DFT results

## cubic cesium bismuthide [Fm-3m], holes
HSE06 + SOC results
thermoelectric power at 300 K and a carrier density of 1e+18 cm⁻³: 539 uV/K
thermoelectric power at 300 K and a carrier density of 1e+19 cm⁻³: 343 uV/K
thermoelectric power at 300 K and a carrier density of 1e+20 cm⁻³: 162 uV/K
thermoelectric power at 300 K and a carrier density of 1e+21 cm⁻³: 49 uV/K

## orthorhombic Ca2Pt4Ge3 [Cmce]
r2SCAN results
interband ε2 at 0.5 eV: 84
interband ε2 at 0.75 eV: 52
interband ε2 at 1 eV: 37
interband ε2 at 1.25 eV: 27
interband ε2 at 1.5 eV: 18
interband ε2 at 2 eV: 14

## Fm-3m Ac(110) on Pnma YScO3(001)
r²SCAN+rVV10 with HSE06 band edges results
remark: this method failed a lab check: a barrier's change between two metals on one substrate
electron barrier height: 2.23 eV
hole barrier height: 4.07 eV

## orthorhombic Ca2SnSe3 [Immm], (001)-oriented surface, top layer a half-occupied layer of SnSe, then CaSe
r²SCAN+rVV10 results
surface energy γ: 0.6 J m⁻²

## orthorhombic KCuTiTeSe2 [Cmcm]
r²SCAN+rVV10 results
K-site Vzz: -1.03 ×10²¹ V/m²
EFG asymmetry parameter η at the K site: 0.32
modulus of the potassium nuclear quadrupole coupling e²Qq/h: 1.50 MHz
highest nuclear quadrupole resonance frequency of potassium: 0.763 MHz
Cu-site Vzz: -1.56 ×10²¹ V/m²
EFG asymmetry parameter η at the Cu site: 0.90

## FeNb2O6 [P42/mnm]
r²SCAN+U results
largest spin magnetic moment in an atom-centered sphere: 3.49 μ_B
total energy of the lowest non-AM ordering minus that of the lowest AM ordering: -5.2 meV per magnetic atom
measured: FeNb2O6 (Pbcn): ordered moment 3.87 μB (for Fe, 4.2 K)

## rhombohedral LuCuO2 [R-3m], electrons
r²SCAN + SOC results
thermoelectric power at 600 K and a carrier density of 1e+18 cm⁻³: -565 uV/K
thermoelectric power at 600 K and a carrier density of 1e+19 cm⁻³: -370 uV/K
thermoelectric power at 600 K and a carrier density of 1e+20 cm⁻³: -196 uV/K
thermoelectric power at 600 K and a carrier density of 1e+21 cm⁻³: -104 uV/K

## trigonal SnPt2SSe5 [P3m1], neutral Se vacancy (site 3 of 5), supercell size: 36 atoms
r²SCAN+D3(BJ) results
theoretical maximum bandgap in the neighbourhood of the Fermi energy: 0.392 eV
theoretical occupied-unoccupied gap: 0.392 eV

## monoclinic Y2BiH3 [C2/m]
HSE06 results
theoretical minimum direct energy gap: 0.60 eV
theoretical E_gap with SO coupling: 0.13 eV
theoretical smallest same-k valence-to-conduction gap with SOC: 0.41 eV

## CsFe2P4 [I4/mmm], double counting: fixed, bands: pbesol, kelvin: 600
PBEsol+DMFT at 600 K with a fixed double counting results
spectral weight on magnetic ions normalised to the total at the poorer edge of the DMFT energy gap, assigned 0 if there is no gap or a broad band sets it: 0.00 %

## monoclinic V8MoGe [P2/m], (12-3)-oriented surface
r2SCAN results
surface energy γ: 2.5 J m⁻²

## orthorhombic rubidium molybdenyl iodate [Pna21], C at the O position, on the 4a site, fractional coordinates 0.06, 0.52, 0.97
HSE06 results
(+4/+3) level relative to the valence band maximum: 2.19 eV
(+4/+3) level's depth below the conduction band minimum: 1.57 eV
(+3/+2) level relative to the valence band maximum: 2.72 eV
(+3/+2) level's depth below the conduction band minimum: 1.04 eV
(+2/0) level relative to the valence band maximum: 2.94 eV
(+2/0) level's depth below the conduction band minimum: 0.82 eV